First-principles data

| formula | space group | functional | result |
|---|---|---|---|
| LaCrFeC2 | I-4m2 | r2SCAN meta-GGA | lanthanum 5d density of states at the Fermi energy per eV per lanthanum atom 0.44; lanthanum 4f density of states at the Fermi energy per eV per lanthanum atom 0.093; chromium 3d density of states at the Fermi energy per eV per chromium atom 0.57; iron 3d density of states at the Fermi energy per eV per iron atom 0.71; carbon 2p density of states at the Fermi energy per eV per carbon atom 0.13 |
| In2GeI8 | C2/m | HSE06 hybrid DFT | calculated smallest direct gap 2.52 eV; calculated fundamental gap including spin–orbit effects 2.22 eV; calculated smallest direct gap including spin–orbit coupling (SOC) 2.30 eV |
| HgCuSCl | Pbam, no. 55 | r2SCAN+rVV10 | average Bader volume of Cu 14.3 Å3; average Bader volume of Hg 23.6 Å3; average Bader volume of S 22.6 Å3; average Bader volume of Cl 27.1 Å3 |
| SrCa2N | R-3m | r2SCAN+rVV10 | solar absorptivity of the opaque material 58 %; VLT (10 nm film) 63 %; width of the hyperbolic frequency range 0.21 eV; interband ε2 averaged over 800–2500 nm 11 |